Computed values

HSE run on F₃O₃PSr₂ [P1] finished: calculated smallest direct gap = 7.40 eV
HSE run on Li3Lu3C2Cl4 [P-3m1] finished: calculated smallest direct gap = 1.16 eV
HSE run on RbK5S3 [Imm2] finished: calculated smallest direct gap = 3.24 eV
HSE run on F₂S₉Zr₅ [Cm] finished: calculated smallest direct gap = 2.02 eV